DFT (PBEsol) run on Cd₄MgSe₃Te₂ (space group R3m, #160) finished: cell volume V (hexagonal axes) = 907.2 Å³, number of atoms in the cell = 30, volume per atom = 30.24 Å³